First-principles data

| compound | symmetry | functional | E_form [eV/atom] |
|---|---|---|---|
| Sr3Mg4Y | P4/mmm | SevenNet-l3i5 (machine-learned potential) | 0.0 |
| Mg3TcN4 | Pmn2_1 | r2SCAN meta-GGA | -0.7 |
| NaMgLa2 | Pmm2 | DFT-LDA | 0.1 |
| Hf5FeCo4 | P4/mmm | r2SCAN meta-GGA | -0.4 |
| Ru2RhAl4 | R-3m | GGA-PBEsol | -0.6 |
| La2MnPd4Ge3 | P-4m2 | r2SCAN meta-GGA | -0.8 |
| Hf3ZrC4 | Pm-3m | r2SCAN meta-GGA | -1.1 |
| orthorhombic niobium oxide phosphate | - | r2SCAN meta-GGA | -2.7 |
| Sr2AgCuO4 | P4/mmm | r2SCAN meta-GGA | -1.8 |
| Am2Pd3AuSi4 | P-4m2 | r2SCAN meta-GGA | -0.7 |
| PbAuO2 | P-1 | r2SCAN meta-GGA | -0.7 |
| Ca3Ag3Sn | C2/m | r2SCAN meta-GGA | -0.4 |